Simulation summary

compound & symmetry & theory & result \\
\hline
Ca3Rh4Ge4 & I-43m, No. 217 & r2SCAN & ΔE_hull 19 meV atom⁻¹; cohesive energy of the solid 4.79 eV per atom; total DOS at the Fermi energy 0.38 per eV per atom; unenhanced Sommerfeld coefficient γ 10.0 mJ/(mol K²); density ρ 6.32 g cm⁻³ \\
Pt2Au13 & P-1, No. 2 & r2SCAN & ΔE_hull 8 meV atom⁻¹; cohesive energy of the solid 3.72 eV per atom; total DOS at the Fermi energy 0.28 per eV per atom; unenhanced Sommerfeld coefficient γ 9.8 mJ/(mol K²); density ρ 19 g cm⁻³; formation enthalpy with spin-orbit coupling 0.009 eV per atom \\
Mg2Ru5SiB2 & P4/mbm, No. 127 & r2SCAN & ΔE_hull 32 meV atom⁻¹; cohesive energy of the solid 5.55 eV per atom; total DOS at the Fermi energy 0.67 per eV per atom; unenhanced Sommerfeld coefficient γ 15.8 mJ/(mol K²); density ρ 8.06 g cm⁻³ \\
ScRh3Ga2 & Cmmm, No. 65 & r2SCAN & ΔE_hull 30 meV atom⁻¹; cohesive energy of the solid 5.25 eV per atom; total DOS at the Fermi energy 0.31 per eV per atom; unenhanced Sommerfeld coefficient γ 4.38 mJ/(mol K²); density ρ 9.49 g cm⁻³ \\
YMgCu & Cmcm & r2SCAN & ΔE_hull 22 meV atom⁻¹; cohesive energy of the solid 3.42 eV per atom; total DOS at the Fermi energy 0.66 per eV per atom; unenhanced Sommerfeld coefficient γ 4.68 mJ/(mol K²); density ρ 4.61 g cm⁻³ \\
In6SbO12 & R-3 & r2SCAN & ΔE_hull 68 meV atom⁻¹; cohesive energy of the solid 4.38 eV per atom; total DOS at the Fermi energy 0.41 per eV per atom; unenhanced Sommerfeld coefficient γ 18.4 mJ/(mol K²); density ρ 7.13 g cm⁻³; formation enthalpy with spin-orbit coupling -1.690 eV per atom \\
Sr4RhAu & P4/mmm, No. 123 & r2SCAN & ΔE_hull 28 meV atom⁻¹; cohesive energy of the solid 3.05 eV per atom; total DOS at the Fermi energy 0.21 per eV per atom; unenhanced Sommerfeld coefficient γ 2.94 mJ/(mol K²); density ρ 5.24 g cm⁻³; formation enthalpy with spin-orbit coupling -0.378 eV per atom \\
Y2IrPt3Ga4 & P-4m2, No. 115 & r2SCAN & ΔE_hull 5 meV atom⁻¹; cohesive energy of the solid 5.38 eV per atom; total DOS at the Fermi energy 0.57 per eV per atom; unenhanced Sommerfeld coefficient γ 13.3 mJ/(mol K²); density ρ 11.27 g cm⁻³; formation enthalpy with spin-orbit coupling -0.990 eV per atom \\
AuSn3Te4 & R3m, No. 160 & r2SCAN+rVV10 & ΔE_hull 47 meV atom⁻¹; cohesive energy of the solid 3.21 eV per atom; total DOS at the Fermi energy 0.37 per eV per atom; unenhanced Sommerfeld coefficient γ 6.96 mJ/(mol K²); density ρ 7.12 g cm⁻³; formation enthalpy with spin-orbit coupling -0.175 eV per atom \\
ordered W0.5Mo0.5Rh3 & P-6m2, No. 187 & r2SCAN & ΔE_hull 0.0 meV atom⁻¹; cohesive energy of the solid 6.05 eV per atom; total DOS at the Fermi energy 0.81 per eV per atom; unenhanced Sommerfeld coefficient γ 7.64 mJ/(mol K²); density ρ 13.28 g cm⁻³; formation enthalpy with spin-orbit coupling -0.267 eV per atom \\
Pt2Ga13 & P-1, No. 2 & r2SCAN & ΔE_hull 83 meV atom⁻¹; cohesive energy of the solid 3.39 eV per atom; total DOS at the Fermi energy 0.30 per eV per atom; unenhanced Sommerfeld coefficient γ 10.5 mJ/(mol K²); density ρ 7.93 g cm⁻³; formation enthalpy with spin-orbit coupling -0.171 eV per atom \\
Sc3NiZn2 & P4/mmm & r2SCAN & ΔE_hull 3 meV atom⁻¹; cohesive energy of the solid 3.70 eV per atom; total DOS at the Fermi energy 0.67 per eV per atom; unenhanced Sommerfeld coefficient γ 9.48 mJ/(mol K²); density ρ 5.14 g cm⁻³ \\
V3Sb2S6 & P63/mcm & r2SCAN & ΔE_hull 72 meV atom⁻¹; cohesive energy of the solid 4.20 eV per atom; total DOS at the Fermi energy 0.25 per eV per atom; unenhanced Sommerfeld coefficient γ 6.5 mJ/(mol K²); density ρ 4.40 g cm⁻³; formation enthalpy with spin-orbit coupling -0.851 eV per atom \\
Co2Pd3 & R-3m, No. 166 & r2SCAN & ΔE_hull 74 meV atom⁻¹; cohesive energy of the solid 4.30 eV per atom; total DOS at the Fermi energy 0.97 per eV per atom; unenhanced Sommerfeld coefficient γ 11.40 mJ/(mol K²); density ρ 10.76 g cm⁻³ \\
Y6In5Al & Cmmm & r2SCAN & ΔE_hull 41 meV atom⁻¹; cohesive energy of the solid 3.93 eV per atom; total DOS at the Fermi energy 0.46 per eV per atom; unenhanced Sommerfeld coefficient γ 13.0 mJ/(mol K²); density ρ 6.05 g cm⁻³ \\
Ti2NbCu2Zn2 & C2/m, No. 12 & r2SCAN & ΔE_hull 77 meV atom⁻¹; cohesive energy of the solid 3.90 eV per atom; total DOS at the Fermi energy 0.56 per eV per atom; unenhanced Sommerfeld coefficient γ 9.31 mJ/(mol K²); density ρ 7.28 g cm⁻³ \\
Ba2Pd3Ge5 & Ibam, No. 72 & r2SCAN & ΔE_hull 26 meV atom⁻¹; cohesive energy of the solid 4.20 eV per atom; total DOS at the Fermi energy 0.46 per eV per atom; unenhanced Sommerfeld coefficient γ 10.8 mJ/(mol K²); density ρ 7.47 g cm⁻³ \\
Ba2SmReO6 & Fm-3m, No. 225 & r2SCAN & ΔE_hull 0.0 meV atom⁻¹; total DOS at the Fermi energy 0.40 per eV per atom; unenhanced Sommerfeld coefficient γ 9.5 mJ/(mol K²); density ρ 7.70 g cm⁻³; net non-4f magnetic moment 0.00 μB per formula unit; formation enthalpy with spin-orbit coupling -2.854 eV per atom \\
Cu6ZnSi & P-6m2, No. 187 & r2SCAN & ΔE_hull 11 meV atom⁻¹; cohesive energy of the solid 3.76 eV per atom; total DOS at the Fermi energy 0.29 per eV per atom; unenhanced Sommerfeld coefficient γ 5.44 mJ/(mol K²); density ρ 8.41 g cm⁻³ \\
MgZn5 & Cmmm, No. 65 & r2SCAN & ΔE_hull 80 meV atom⁻¹; cohesive energy of the solid 1.52 eV per atom; total DOS at the Fermi energy 0.27 per eV per atom; unenhanced Sommerfeld coefficient γ 3.84 mJ/(mol K²); density ρ 6.41 g cm⁻³ \\
ZrNiPtZn & I-4m2, No. 119 & r2SCAN & ΔE_hull 71 meV atom⁻¹; cohesive energy of the solid 5.04 eV per atom; total DOS at the Fermi energy 0.35 per eV per atom; unenhanced Sommerfeld coefficient γ 3.32 mJ/(mol K²); density ρ 11.24 g cm⁻³; formation enthalpy with spin-orbit coupling -0.658 eV per atom \\
ScMgPd2 & Fm-3m, No. 225 & r2SCAN & ΔE_hull 0.0 meV atom⁻¹; cohesive energy of the solid 4.32 eV per atom; total DOS at the Fermi energy 0.57 per eV per atom; unenhanced Sommerfeld coefficient γ 5.36 mJ/(mol K²); density ρ 6.95 g cm⁻³ \\
YbZr2Ru3 & P4/mmm, No. 123 & r2SCAN & ΔE_hull 3 meV atom⁻¹; cohesive energy of the solid 5.93 eV per atom; total DOS at the Fermi energy 0.82 per eV per atom; unenhanced Sommerfeld coefficient γ 11.64 mJ/(mol K²); density ρ 10.27 g cm⁻³; formation enthalpy with spin-orbit coupling -0.570 eV per atom \\
ScZrZn4 & F-43m, No. 216 & r2SCAN & ΔE_hull 39 meV atom⁻¹; cohesive energy of the solid 2.95 eV per atom; total DOS at the Fermi energy 0.57 per eV per atom; unenhanced Sommerfeld coefficient γ 7.98 mJ/(mol K²); density ρ 6.63 g cm⁻³ \\